Computed values

cubic Lu2O3 by GGA-PBEsol => formation enthalpy -3.61 eV per atom; vs experimental value: formation enthalpy -1880 kJ/mol (C-type cubic (bixbyite), 298 K)
Li5Cd4Al2VS12 (Pm) by r²SCAN => formation enthalpy -1.16 eV per atom
CrCl3 (C2/m) by optB86b-vdW => formation enthalpy -1.34 eV per atom; vs experimental value: formation enthalpy -1.45 eV/atom (monoclinic)
KIn2PuCl6 (C2) by r²SCAN+U => formation enthalpy -1.80 eV per atom
Sr2Ho3Ir4Ge4Si6 (P4/mbm) by r²SCAN => formation enthalpy -0.80 eV per atom
ScxBi1−xVO4 (x = 0.5) (I4_1/amd), substitutionally disordered alloy by r²SCAN => formation enthalpy -2.60 eV per atom
K3Ag2PdBr9 (P-3m1) by r²SCAN+rVV10 => formation enthalpy -1.02 eV per atom
RbTlCaF4 (I4mm) by r²SCAN => formation enthalpy -3.15 eV per atom